Simulation summary

Within PBE+U, beta-Mo2N (remark: in its own antiferromagnetic order) is found to have a total spin moment of 0.00 μB per formula unit.
Within r²SCAN, Cu2VO3(PO4) (Cm) is found to have a net moment of 0.00 μB/formula unit.
Within GGA-PBE, orthorhombic LiPtCu (Cmmm, No. 65) is found to have a magnetic moment of 0.00 μB/formula unit.
Within GGA-PBE, rhombohedral Mn2NBr (R-3m, No. 166) (remark: not the ground state) is found to have a total magnetic moment per formula unit of 5.59 μB.
Within optB88-vdW, tetragonal CoNi2Cu2Al5 (P4mm, No. 99) is found to have a magnetic moment of 0.44 μB per formula unit.
Within r²SCAN, orthorhombic ScIr2B2 (Fddd, No. 70) is found to have a net magnetic moment of 0.00 μB/formula unit.
BaPbUCoO6 (P4/nmm) was studied in HSE (remark: doubtful; another spin order may be lower), where its magnetic moment equals 3.0 μB/formula unit.
rhombohedral Sr3LaSbTe2Se (R3m, No. 160) was studied in r²SCAN+rVV10, where its magnetic moment equals 0.00 μB/formula unit.
Within r²SCAN+rVV10, hexagonal NiO2 (P63mc, No. 186) is found to have a magnetic moment of 0.00 μB/formula unit.
Within r²SCAN, PbNbSe2 (P-6m2) is found to have a net moment per formula unit of 0.00 μB.
Within r²SCAN+U, tetragonal K2MnV2O7 (P-421m, No. 113) is found to have a total moment μ_tot of 0.00 μB per formula unit.
Within r²SCAN, orthorhombic Ni2B (Cmce, No. 64) is found to have a total magnetic moment per formula unit of 0.00 μ_B.
orthorhombic CaV2O5 (Pmmn, No. 59) was studied in r²SCANh, where its magnetic moment per formula unit equals 0.00 μB.
Within GGA-PBEsol, cubic IrCoCuAl (F-43m, No. 216) (remark: another spin order may be lower) is found to have a magnetic moment of 1.02 μB per formula unit.
Within r²SCAN, orthorhombic GeSi3 (C2221, No. 20) is found to have a magnetic moment of 0.00 μB/formula unit.
Within sX-LDA, HfTiVS6 (P312) (remark: another spin order may be lower) is found to have a magnetic moment per formula unit of 1.95 μB.